First-principles data

formula	symmetry	case	functional	remark	result
Y3Ir2Sn3	Cmcm	-	r2SCAN	-	imaginary part of the interband dielectric function at 0.5 eV 50; imaginary part of the interband dielectric function at 0.75 eV 32; imaginary part of the interband dielectric function at 1 eV 23; imaginary part of the interband dielectric function at 1.25 eV 22; imaginary part of the interband dielectric function at 1.5 eV 17; imaginary part of the interband dielectric function at 2 eV 12
Ag3 Al2 Sc1	P6₃/mmc	-	r2SCAN	-	imaginary part of the interband dielectric function at 0.5 eV 126; imaginary part of the interband dielectric function at 0.75 eV 76; imaginary part of the interband dielectric function at 1 eV 30; imaginary part of the interband dielectric function at 1.25 eV 16; imaginary part of the interband dielectric function at 1.5 eV 14; imaginary part of the interband dielectric function at 2 eV 15
In6 O12 Po1	R3̄	-	r²SCAN shifted to the HSE06 gap	-	index of refraction at 589 nm for light polarized perpendicular to the c-axis 2.29; refractive index at 589 nm for light polarized along c 2.23
Al1 H1 P1 Rb1	P6₃mc	-1.5% isotropic strain within the (0001) plane	LDA	-	energy difference ΔE with respect to the unstrained lattice 3.684 meV per atom; average in-plane stress (tensile positive) -1.776 GPa
Co1 Fe4 Ge2 Ir1	P4̄m2	-	MACE-MPA-0 (machine-learned potential)	-	lowest ω_opt(Γ) (< 0 if imaginary) 85.59 cm^-1
K2 O3 Pb2	I2₁3	-	r2SCAN	signs depend on the cell's orientation	ionic contribution to the Pockels coefficient r41 0.36 pm/V
Cu1 In1 S1 Se2 Zr1	Cmcm	-	HSE06	-	theoretical band gap 0.79 eV
Mn2 S4 Ti1	Cm	-	r2SCAN	-	B/G 1.84; compressional wave velocity 5.25 km/s; transverse speed of sound 2.95 km/s; mean acoustic wave velocity 3.28 km/s; θD 371 K; minimum lattice thermal conductivity 0.89 W/mK